First-principles data

tetragonal MnPd3Cu4 (I4/mmm, No. 139) by DFT (r2SCAN) => ρλ figure of merit along the worst transport axis 15.5 ×10⁻¹⁶ Ω m²
hexagonal Lu2CoAl3 (P6_3/mmc, No. 194) by DFT (r2SCAN) => ρλ figure of merit along the worst transport axis 29.4 ×10⁻¹⁶ Ω m²
orthorhombic Sc3Mg3Ag2 (Pmmm, No. 47) by DFT (r2SCAN) => ρλ figure of merit along the worst transport axis 17.5 ×10⁻¹⁶ Ω m²
orthorhombic GdIrCu (Imma, No. 74) by DFT (r2SCAN) => ρλ figure of merit along the worst transport axis 19.7 ×10⁻¹⁶ Ω m², degree of transport spin polarisation 19 %
Ba2Zn3 (Immm) by DFT (r2SCAN) => ρλ figure of merit along the worst transport axis 37.3 ×10⁻¹⁶ Ω m²
orthorhombic Ca2CoC4 (Ibam, No. 72) by DFT (r2SCAN) => ρλ figure of merit along the worst transport axis 543 ×10⁻¹⁶ Ω m²
hexagonal DyV6Sn6 (P6/mmm, No. 191) by DFT (r2SCAN) => ρλ figure of merit along the worst transport axis 57.0 ×10⁻¹⁶ Ω m²
rhombohedral Fe6ZnInN2 (R-3m, No. 166) by DFT (r2SCAN) => ρλ figure of merit along the worst transport axis 23.5 ×10⁻¹⁶ Ω m², degree of transport spin polarisation -2 %
tetragonal Sr2Cu4Zn3Ga (P-4m2, No. 115) by DFT (r2SCAN) => ρλ figure of merit along the worst transport axis 24.2 ×10⁻¹⁶ Ω m²
monoclinic Na3Mn2PuSe6 (C2/m, No. 12) by DFT (r2SCAN) => ρλ figure of merit along the worst transport axis 251 ×10⁻¹⁶ Ω m², degree of transport spin polarisation 100 %
Ru3Ir5 (Pmm2) by DFT (r2SCAN) => ρλ figure of merit along the worst transport axis 8.91 ×10⁻¹⁶ Ω m²
TiTaNi (Fmmm) by DFT (r2SCAN) => ρλ figure of merit along the worst transport axis 12.8 ×10⁻¹⁶ Ω m², degree of transport spin polarisation 2 %
orthorhombic Cu2AuGe (Pnma, No. 62) by DFT (r2SCAN) => ρλ figure of merit along the worst transport axis 18.2 ×10⁻¹⁶ Ω m²
Mg6PtAu2 (P-62m) by DFT (r2SCAN) => ρλ figure of merit along the worst transport axis 14.1 ×10⁻¹⁶ Ω m²
Ba3SrPt2O9 (P-3m1) by DFT (r2SCAN) => ρλ figure of merit along the worst transport axis 44.4 ×10⁻¹⁶ Ω m², degree of transport spin polarisation -100 %
monoclinic La3Ir2O (C2/c, No. 15) by DFT (r2SCAN) => ρλ figure of merit along the worst transport axis 50.2 ×10⁻¹⁶ Ω m²